Y4P2SeS (P2/m) by DFT-r2SCAN => energy above hull (E_hull) 6 meV atom⁻¹, E_coh per atom 5.68 eV per atom, density of states at the Fermi energy 0.33 per eV per atom, band value of the electronic specific heat coefficient 6.24 mJ/(mol K²), density 4.82 g cm⁻³
Ti2CN (R-3m) by r2SCAN, harmonic, at constant volume => lattice specific heat at 298 K in the harmonic approximation (r2SCAN) 70.4 J/(mol K)
amorphous GeAsS (atomic ratio Ge:As:S = 26:39:35) by r2SCAN+rVV10 (remark: a learned potential made the glass) => vibrational entropy at 300 K 4.05 k_B per atom, zero-point vibrational energy (ZPVE) 35.4 meV atom⁻¹
Ti6O (#162), under uniaxial strain of +2% in the [0001] direction by PBEsol+DMFT => Sommerfeld coefficient 14.539 mJ/(mol K²)
Zr6PtGe2 (#189) by DFT-r2SCAN => energy above hull (E_hull) 49 meV atom⁻¹, E_coh per atom 6.05 eV per atom, density of states at the Fermi energy 0.88 per eV per atom, band value of the electronic specific heat coefficient 18.72 mJ/(mol K²), density 8.03 g cm⁻³, SOC-corrected formation energy -0.768 eV per atom
ZrFeRhGa (#216), (110) surface plane, 6.5 Å thick film by PBEsol+DMFT => Sommerfeld coefficient 38.960 mJ/(mol K²)
SrMgGa4 (P6/mmm) by DFT-r2SCAN => energy above hull (E_hull) 63 meV atom⁻¹, E_coh per atom 2.83 eV per atom, density of states at the Fermi energy 0.37 per eV per atom, band value of the electronic specific heat coefficient 5.16 mJ/(mol K²), density 5.12 g cm⁻³
Cu2Ge2AsP3 (C2) by DFT-r2SCAN => vibrational contribution to the entropy at 50 K 23.2 J/(mol K), vibrational contribution to the entropy at 100 K 73.6 J/(mol K), vibrational contribution to the entropy at 200 K 165.6 J/(mol K), vibrational contribution to the entropy at 298 K 233.6 J/(mol K), vibrational contribution to the entropy at 600 K 365.6 J/(mol K), vibrational contribution to the entropy at 1000 K 465.6 J/(mol K)
Ni2HfSb (P63/mmc) by DFT-r2SCAN => energy above hull (E_hull) 50 meV atom⁻¹, E_coh per atom 5.09 eV per atom, density of states at the Fermi energy 0.66 per eV per atom, band value of the electronic specific heat coefficient 6.24 mJ/(mol K²), density 11.15 g cm⁻³, SOC-corrected formation energy -0.537 eV per atom
RhSn2 (#140) by PBEsol+DMFT => Sommerfeld coefficient 2.898 mJ/(mol K²)
Sr2YOsO6 (#14) by DFT-r2SCAN => vibrational contribution to the entropy at 50 K 17 J/(mol K), vibrational contribution to the entropy at 100 K 64 J/(mol K), vibrational contribution to the entropy at 200 K 157 J/(mol K), vibrational contribution to the entropy at 298 K 232 J/(mol K), vibrational contribution to the entropy at 600 K 387 J/(mol K), vibrational contribution to the entropy at 1000 K 509 J/(mol K)
Ag2PdSn (#38), lattice fixed to that of Ag2InSn by PBEsol+DMFT => Sommerfeld coefficient 3.020 mJ/(mol K²)